Computed values

ZrCuGa (P63/mmc)
functional: r2SCAN
imaginary dielectric function ε2 (interband only) at 3 eV: 12
imaginary dielectric function ε2 (interband only) at 5 eV: 12

rhombohedral Ba3Pt8Cu (R3m, no. 160)
functional: r2SCAN
imaginary dielectric function ε2 (interband only) at 3 eV: 11
imaginary dielectric function ε2 (interband only) at 5 eV: 7.1

orthorhombic TiRuRhIr (Pmmm, no. 47)
functional: r2SCAN
imaginary dielectric function ε2 (interband only) at 3 eV: 31
imaginary dielectric function ε2 (interband only) at 5 eV: 8.6

SrAl2H2 (P-3m1)
functional: r2SCAN
imaginary dielectric function ε2 (interband only) at 0.5 eV: 0.16
imaginary dielectric function ε2 (interband only) at 0.75 eV: 0.00
imaginary dielectric function ε2 (interband only) at 1 eV: 1.3
imaginary dielectric function ε2 (interband only) at 1.25 eV: 11
imaginary dielectric function ε2 (interband only) at 1.5 eV: 19
imaginary dielectric function ε2 (interband only) at 2 eV: 13

tetragonal Sc5Co4Ni (P4/mmm, no. 123)
functional: r2SCAN
imaginary dielectric function ε2 (interband only) at 3 eV: 17
imaginary dielectric function ε2 (interband only) at 5 eV: 10

Cu5Ag (Pmmm)
functional: r2SCAN
imaginary dielectric function ε2 (interband only) at 3 eV: 6.2
imaginary dielectric function ε2 (interband only) at 5 eV: 5.9

Ac2IrBr (R-3m)
functional: r2SCAN+rVV10
imaginary dielectric function ε2 (interband only) at 0.5 eV: 43
imaginary dielectric function ε2 (interband only) at 0.75 eV: 28
imaginary dielectric function ε2 (interband only) at 1 eV: 15
imaginary dielectric function ε2 (interband only) at 1.25 eV: 8.4
imaginary dielectric function ε2 (interband only) at 1.5 eV: 5.3
imaginary dielectric function ε2 (interband only) at 2 eV: 4.5

orthorhombic Co5Rh (Cmmm, no. 65)
functional: r2SCAN
imaginary dielectric function ε2 (interband only) at 0.5 eV: 68
imaginary dielectric function ε2 (interband only) at 0.75 eV: 39
imaginary dielectric function ε2 (interband only) at 1 eV: 31
imaginary dielectric function ε2 (interband only) at 1.25 eV: 30
imaginary dielectric function ε2 (interband only) at 1.5 eV: 28
imaginary dielectric function ε2 (interband only) at 2 eV: 26

orthorhombic RhBi2 (Pnnm, no. 58)
functional: r2SCAN+rVV10
imaginary dielectric function ε2 (interband only) at 3 eV: 25
imaginary dielectric function ε2 (interband only) at 5 eV: 7.8

tetragonal RhGa3 (P4_2/mnm, no. 136)
functional: r2SCAN
imaginary dielectric function ε2 (interband only) at 0.5 eV: 34
imaginary dielectric function ε2 (interband only) at 0.75 eV: 44
imaginary dielectric function ε2 (interband only) at 1 eV: 26
imaginary dielectric function ε2 (interband only) at 1.25 eV: 17
imaginary dielectric function ε2 (interband only) at 1.5 eV: 12
imaginary dielectric function ε2 (interband only) at 2 eV: 23

orthorhombic MgHfZnIn (Pmmm, no. 47)
functional: r2SCAN
imaginary dielectric function ε2 (interband only) at 3 eV: 15
imaginary dielectric function ε2 (interband only) at 5 eV: 11

monoclinic HfPd8Ga2 (C2/m, no. 12)
functional: r2SCAN
imaginary dielectric function ε2 (interband only) at 3 eV: 14
imaginary dielectric function ε2 (interband only) at 5 eV: 7.4

tetragonal Sr2Gd2Ge2O (I4/mmm, no. 139)
functional: r2SCAN
imaginary dielectric function ε2 (interband only) at 0.5 eV: 6.8
imaginary dielectric function ε2 (interband only) at 0.75 eV: 4.6
imaginary dielectric function ε2 (interband only) at 1 eV: 8.4
imaginary dielectric function ε2 (interband only) at 1.25 eV: 11
imaginary dielectric function ε2 (interband only) at 1.5 eV: 13
imaginary dielectric function ε2 (interband only) at 2 eV: 11

monoclinic Pt2CuAu (C2/m, no. 12)
functional: r2SCAN
imaginary dielectric function ε2 (interband only) at 0.5 eV: 66
imaginary dielectric function ε2 (interband only) at 0.75 eV: 51
imaginary dielectric function ε2 (interband only) at 1 eV: 37
imaginary dielectric function ε2 (interband only) at 1.25 eV: 27
imaginary dielectric function ε2 (interband only) at 1.5 eV: 23
imaginary dielectric function ε2 (interband only) at 2 eV: 18

hexagonal LaPt3Cu2 (P6/mmm, no. 191)
functional: r2SCAN
imaginary dielectric function ε2 (interband only) at 3 eV: 12
imaginary dielectric function ε2 (interband only) at 5 eV: 5.7

Mg4PdSn3 (P4/mmm)
functional: r2SCAN
imaginary dielectric function ε2 (interband only) at 3 eV: 11
imaginary dielectric function ε2 (interband only) at 5 eV: 3.5

tetragonal Ca4Sb2N (I4/mmm, no. 139)
functional: r2SCAN+rVV10
imaginary dielectric function ε2 (interband only) at 3 eV: 2.7
imaginary dielectric function ε2 (interband only) at 5 eV: 8.3

monoclinic Zr2Mo2C3 (C2/m, no. 12)
functional: r2SCAN
imaginary dielectric function ε2 (interband only) at 3 eV: 15
imaginary dielectric function ε2 (interband only) at 5 eV: 12

tetragonal Fe4NiPt5 (P4/mmm, no. 123)
functional: r2SCAN
imaginary dielectric function ε2 (interband only) at 3 eV: 15
imaginary dielectric function ε2 (interband only) at 5 eV: 6.4

orthorhombic Y3Mg3Zn8 (Immm, no. 71)
functional: r2SCAN
imaginary dielectric function ε2 (interband only) at 3 eV: 10
imaginary dielectric function ε2 (interband only) at 5 eV: 6.0

tetragonal ZrTi2Co3 (P4/mmm, no. 123)
functional: r2SCAN
imaginary dielectric function ε2 (interband only) at 0.5 eV: 62
imaginary dielectric function ε2 (interband only) at 0.75 eV: 32
imaginary dielectric function ε2 (interband only) at 1 eV: 18
imaginary dielectric function ε2 (interband only) at 1.25 eV: 13
imaginary dielectric function ε2 (interband only) at 1.5 eV: 15
imaginary dielectric function ε2 (interband only) at 2 eV: 20

tetragonal Y2SbO2 (I4/mmm, no. 139)
functional: r2SCAN
imaginary dielectric function ε2 (interband only) at 3 eV: 1.1
imaginary dielectric function ε2 (interband only) at 5 eV: 9.5

Ta6NiRu (Pm-3)
functional: r2SCAN
imaginary dielectric function ε2 (interband only) at 0.5 eV: 86
imaginary dielectric function ε2 (interband only) at 0.75 eV: 64
imaginary dielectric function ε2 (interband only) at 1 eV: 55
imaginary dielectric function ε2 (interband only) at 1.25 eV: 52
imaginary dielectric function ε2 (interband only) at 1.5 eV: 52
imaginary dielectric function ε2 (interband only) at 2 eV: 40

ScMg14Ag (P4/mmm)
functional: r2SCAN
imaginary dielectric function ε2 (interband only) at 0.5 eV: 184
imaginary dielectric function ε2 (interband only) at 0.75 eV: 115
imaginary dielectric function ε2 (interband only) at 1 eV: 68
imaginary dielectric function ε2 (interband only) at 1.25 eV: 47
imaginary dielectric function ε2 (interband only) at 1.5 eV: 32
imaginary dielectric function ε2 (interband only) at 2 eV: 16